Calculated properties

* Ta3WRe2C in Fd-3m, No. 227: DFT-r2SCAN magnetic moment 0.00 μB per formula unit
* Th2H2Se in P-3m1, No. 164: DFT-r2SCAN magnetic moment 0.00 μB per formula unit